DFT results

- Bi₂HgTe₃ (#164): r2SCAN meta-GGA theoretical density 7.70 g cm⁻³, formation energy with respect to competing phases 31 meV atom⁻¹, cohesive energy (E_coh) 2.17 eV per atom
- defect chalcopyrite ZnGa2S4 (I-4): r2SCAN meta-GGA theoretical density 3.77 g cm⁻³, formation energy with respect to competing phases -30 meV atom⁻¹; vs experimental value: density = 3.8 g/cm³ (thiogallate)
- Br₃InMg (#63): r²SCAN+rVV10 theoretical density 4.48 g cm⁻³, formation energy with respect to competing phases 15 meV atom⁻¹, cohesive energy (E_coh) 3.09 eV per atom
- AgLaO₂ (#166): r2SCAN meta-GGA theoretical density 5.95 g cm⁻³, formation energy with respect to competing phases 23 meV atom⁻¹, cohesive energy (E_coh) 5.49 eV per atom
- BCl₃H₄Li₄ (#9): r2SCAN meta-GGA theoretical density 1.45 g cm⁻³, cohesive energy (E_coh) 3.36 eV per atom
- ZrHg3SnTe (P4/nmm): r2SCAN meta-GGA theoretical density 9.92 g cm⁻³, cohesive energy (E_coh) 2.46 eV per atom, density of states at the Fermi energy 0.26 per eV per atom
- Cu4SI2 (C2): r²SCAN+D4 theoretical density 5.88 g cm⁻³, formation energy with respect to competing phases 49 meV atom⁻¹
- CsF₄Ti (#123): DFT (PBEsol) theoretical density 4.12 g cm⁻³, density of states at the Fermi energy 0.65 per eV per atom
- Co₄GeSi₂Ti₃ (#156): r2SCAN meta-GGA theoretical density 6.44 g cm⁻³, formation energy with respect to competing phases 40 meV atom⁻¹, cohesive energy (E_coh) 5.26 eV per atom
- F₆Fe₂Na (#5): r²SCAN+U theoretical density 3.81 g cm⁻³, formation energy with respect to competing phases 33 meV atom⁻¹
- FeWCl6 (C2/c): r²SCAN+U+rVV10 theoretical density 3.89 g cm⁻³, formation energy with respect to competing phases -10 meV atom⁻¹
- Ag₂FeO₄Zn (#10): r2SCAN meta-GGA theoretical density 7.06 g cm⁻³, cohesive energy (E_coh) 3.92 eV per atom
- α-NbPd₃: r2SCAN meta-GGA theoretical density 11.21 g cm⁻³, formation energy with respect to competing phases -41 meV atom⁻¹, cohesive energy (E_coh) 5.12 eV per atom, density of states at the Fermi energy 0.46 per eV per atom
- MoN₂Ti (#187): DFT (PBEsol) theoretical density 7.502 g cm⁻³, mean nearest-neighbour distance 2.125 Å, lattice parameter along the a axis 2.867 Å, c 5.343 Å, average Ti-site bond length (6 nearest neighbors) 2.130 Å
- Mg2PtAl (F-43m): DFT (PBEsol) theoretical density 7.02 g cm⁻³, density of states at the Fermi energy 0.26 per eV per atom
- CaGa₂Pd₃ (#191): r2SCAN meta-GGA theoretical density 7.76 g cm⁻³, formation energy with respect to competing phases -93 meV atom⁻¹, cohesive energy (E_coh) 4.15 eV per atom, density of states at the Fermi energy 0.21 per eV per atom
- Rb₂HfF₆ (rubidium hexafluorohafnate) (#164): r2SCAN meta-GGA theoretical density 4.99 g cm⁻³, formation energy with respect to competing phases -20 meV atom⁻¹, cohesive energy (E_coh) 5.16 eV per atom
- AlCu₂Li (#225): r2SCAN meta-GGA theoretical density 5.39 g cm⁻³, formation energy with respect to competing phases -13 meV atom⁻¹, cohesive energy (E_coh) 3.45 eV per atom, density of states at the Fermi energy 0.27 per eV per atom
- VO2 (Pbcn): r2SCAN meta-GGA theoretical density 4.73 g cm⁻³, formation energy with respect to competing phases 8 meV atom⁻¹, cohesive energy (E_coh) 6.08 eV per atom, density of states at the Fermi energy 0.07 per eV per atom; vs experimental value: VO2 (monoclinic, P21/c): cohesive energy = 5.9241 eV per atom (0 K); VO2 (P21/c): density = 4.65 g/cm³ (specific gravity)
- Cu4O3 (I41/amd): r2SCAN meta-GGA theoretical density 6.06 g cm⁻³, formation energy with respect to competing phases 13 meV atom⁻¹, cohesive energy (E_coh) 4.08 eV per atom; vs experimental value: density = 6.04 g/cm³ (paramelaconite, tetragonal)
- CuLa₂O₆Ru (#2): r2SCAN meta-GGA theoretical density 7.16 g cm⁻³, formation energy with respect to competing phases 37 meV atom⁻¹, cohesive energy (E_coh) 5.89 eV per atom
- Co₂IrTa (#139): r2SCAN meta-GGA theoretical density 15.32 g cm⁻³, formation energy with respect to competing phases 91 meV atom⁻¹, cohesive energy (E_coh) 6.37 eV per atom, density of states at the Fermi energy 0.34 per eV per atom
- BeB5P3 (P3m1): DFT (PBE) theoretical density 2.84 g cm⁻³, formation energy with respect to competing phases 121 meV atom⁻¹, cohesive energy (E_coh) 5.27 eV per atom
- B₅CeMo₃Ru₃ (#174): r2SCAN meta-GGA theoretical density 8.87 g cm⁻³, formation energy with respect to competing phases 322 meV atom⁻¹, cohesive energy (E_coh) 6.10 eV per atom, density of states at the Fermi energy 0.75 per eV per atom